We ran r2SCAN+U on tetragonal UPuCl8 (I-4, no. 82) and found that its mass density is 4.92 g cm⁻³ and its signed distance to the hull of all other phases (positive above) is 6 meV atom⁻¹.

We ran DFT (PBE) on cubic LaCu (Pm-3m, no. 221) and found that its mass density is 6.84 g cm⁻³, its E_coh per atom is 4.01 eV atom⁻¹ and its density of states at the Fermi level is 0.93 per eV per atom.